Computed values

Q: What does DFT (r2SCAN) give for Mn1 Pt4 W1 (P4/mmm)?
A: The mean atomic volume is 15.1 A^3/atom.

Q: What does DFT (r2SCAN) give for C1 Co1 Fe1 Ge2 Y2 (Cm)?
A: The mean atomic volume is 16.3 A^3/atom.

Q: What does DFT (PBEsol) give for BaLa2In2S7 (Pbam)?
A: The mean atomic volume is 23.7 A^3/atom.

Task: estimate the DFT (r2SCAN) result for Ca1 Ge1 Zn1 (P6_3/mmc).
Answer: mean atomic volume 21.9 A^3/atom